amorphous Hf0.68Al0.2Zr0.12O1.2N0.467 / r2SCAN+rVV10 (remark: a learned potential made the glass) / dens.: 8.30 g/cm³
ScSb2 [Pnma] / DFT-r2SCAN / theoretical band gap: 0.00 eV
La2LuAlS6 [R3] / DFT-r2SCAN / electron effective mass: 0.92 m₀
Li18Cd11Sn9SbHS39 [P1], (011) slab / DFT-r2SCAN (remark: perhaps lowered by a distortion) / γ_surf: 0.49 J/m^2
Nb2WTiSi4 [Pmm2], Mo dopant on a W site (MoW), 1 of 4 replaced / DFT-PBEsol / substitution energy E_sub: -0.35 eV
MgTi5N6 [C2/m] / DFT-r2SCAN / incompressibility: 274 GPa
Sc2NiGe [P2_1/m] / G₀W₀@r2SCAN / G0W0 quasiparticle lifetime of electrons 2 eV above the Fermi level: 5.27 fs / G0W0 electron inelastic scattering length at 2 eV: 1.3 nm / G0W0 electron inelastic scattering length at 5 eV: 0.3 nm / G0W0 hole lifetime at 2 eV: 6.2 fs / inelastic mean free path (IMFP) of 2 eV holes from G₀W₀: 0.6 nm
In4As3P [P-43m], 600 K / r2SCAN+rVV10 / median mean free path of heat-carrying phonons: 250 nm / thermal-conductivity-weighted median phonon group velocity: 2.2 km s⁻¹ / thermal-conductivity-weighted median phonon lifetime: 120 ps
TiRu3O8 [Immm], (011) surface, ending in 2 O over TiRu / DFT-r2SCAN / work function φ: 6.15 eV
SrY2Ni9 [R-3m] / DFT-r2SCAN / ΔE_f: -0.20 eV per atom
Sr2MnGaO5 [Ima2] / r2SCAN + SOC / MCA constant: 0.90 MJ/m³ / magneto-crystalline anisotropy energy E_MCA: 0.68 meV per magnetic atom
CaRhIr [P4122], (101) surface / DFT-r2SCAN / work function φ: 2.62 eV